First-principles data

r²SCAN+SOC gives Os2TiMg in No. 65 a unit cell volume of 118.7 Å³ and a number of formula units Z of 2. HSEsol gives BiSc2SbS4 in No. 5 a unit cell volume (16 atoms) of 375.1 Å³. r2SCAN predicts that SrGeN in No. 129 has a unit cell volume (6 atoms) of 111.6 Å³. HSE06 predicts that AlInCu2S2Se2 in No. 5 has a unit cell volume of 346.5 Å³, a number of atoms in the cell of 16 and a volume per atom of 21.66 Å³. r2SCAN gives MgRbIBr2 in No. 127 a unit cell volume (Z = 2) of 327.3 Å³ and a volume per atom of 32.73 Å³. r²SCAN0 predicts that rock-salt BaO in Fm-3m has a unit cell volume (8 atoms) of 168.3 Å³. PBEsol gives AlAg2Gd3 in No. 123 a unit cell volume of 140.2 Å³ and a number of atoms in the cell of 6. PET-OMat-S (machine-learned potential) gives MgCo3O4 in Amm2 (remark: not the ground state) a unit cell volume (16 atoms) of 206.1 Å³. r2SCAN predicts that NiRu2HfSi4 in No. 6 has a unit cell volume (8 atoms) of 114.7 Å³ and a volume per atom of 14.34 Å³. PET-MAD-S 1.6 (machine-learned potential) predicts that Sc8Sn2Se3S3 in C2/m has a unit cell volume of 662.0 Å³ and a number of formula units Z of 2. r2SCAN predicts that Nb3ZrO in No. 129 has a unit cell volume of 157.6 Å³, a number of atoms in the cell of 10 and a volume per atom of 15.76 Å³. r²SCAN+rVV10 predicts that Sr2AgAuCo2Si4 in C222 has a unit cell volume (Z = 2) of 360.5 Å³. HSE06 predicts that Cu2In2B in Immm has a unit cell volume of 155.5 Å³, a number of atoms in the cell of 10 and a volume per atom of 15.55 Å³. MACE-MPA-0 (machine-learned potential) gives KLaZr2O6 in Fm-3m a unit cell volume (Z = 4) of 581.1 Å³ and a volume per atom of 14.53 Å³. rev-vdW-DF2 gives MoCu2Cl6 in No. 146 a unit cell volume (hexagonal axes) of 589.8 Å³ and a number of formula units Z of 3. r2SCAN gives AlInP2 in No. 115 a unit cell volume (4 atoms) of 91.84 Å³.